formula  space group  method  remark  result
Ti2Pt2InBi  #122  r2SCAN with spin–orbit coupling  The undoped crystal's own electrons and holes change the coefficient by 10 μV/K or more up to 10¹⁸ per cm³ at 600 K and up to 10¹⁹ at 900 K, and the second set's often at heavier doping and lower temperature too. Those values hang on the gap, and on giving electrons and holes the same relaxation time  Seebeck tensor component S_aa at 600 K without doping 161 uV/K; Seebeck tensor component S_aa at 900 K without doping 149 uV/K; Seebeck coefficient S_c of the undoped material at 600 K 358 uV/K; Seebeck coefficient S_c of the undoped material at 900 K 292 uV/K
hexagonal BaTiSe3  -  r2SCAN with spin–orbit coupling  The undoped crystal's own electrons and holes change the coefficient by 10 μV/K or more up to 10²¹ per cm³ at 300 K, up to 10²¹ at 600 K and up to 10²¹ at 900 K, and the second set's often at heavier doping and lower temperature too. Those values, of which some even have their sign reversed, hang on the overlap, and on giving electrons and holes the same relaxation time. r2SCAN can close a real gap. HSE06 gives these bands no gap  undoped Seebeck coefficient at room temperature -28 uV/K; undoped Seebeck coefficient at 600 K -13 uV/K; undoped Seebeck coefficient at 900 K 13 uV/K
AgAuF6  R-3  r2SCAN with spin–orbit coupling  The undoped crystal's own electrons and holes change the coefficient by 10 μV/K or more up to 10¹⁸ per cm³ at 600 K and up to 10¹⁹ at 900 K, and the second set's often at heavier doping and lower temperature too. Those values hang on the gap, and on giving electrons and holes the same relaxation time. r2SCAN usually makes a gap too narrow. HSE06 gives these bands a gap of 1.39 eV  Seebeck tensor component S_aa at 600 K without doping 213 uV/K; Seebeck tensor component S_aa at 900 K without doping 105 uV/K; Seebeck coefficient S_c of the undoped material at 600 K 73 uV/K; Seebeck coefficient S_c of the undoped material at 900 K 24 uV/K
Hg2CdTe2S  #36  HSE06 with spin–orbit coupling  -  undoped Seebeck coefficient at room temperature -684 uV/K; undoped Seebeck coefficient at 600 K -343 uV/K; undoped Seebeck coefficient at 900 K -233 uV/K